Formula & Symmetry & Theory & Remark & Result \\
\hline
FeNbI6 & P1 & r2SCAN+U+rVV10 & the magnetic order is undecided & total spin moment 3.00 μB/formula unit \\
Ir24Zn13Si11 & P-3m1, No. 164 & r2SCAN meta-GGA & - & net magnetic moment 0.00 μB per formula unit \\
ZrCu & Cm & r2SCAN meta-GGA & the magnetic order is undecided & magnetic moment 0.1 μB per formula unit \\
BiAl(BO3)2 & C2 & r2SCAN meta-GGA & - & net moment 0.00 μB/formula unit \\